Hf2CoSb (P21/m) was studied in r2SCAN, where its convex hull distance ΔE_hull equals 102 meV/atom, its cohesive energy per atom equals 5.48 eV/atom, its D(E_F) equals 0.50 per eV per atom, its unenhanced Sommerfeld coefficient γ equals 4.76 mJ/(mol K²), its calculated density equals 11.55 g/cm3 and its spin-orbit-corrected formation energy per atom equals -0.484 eV/atom.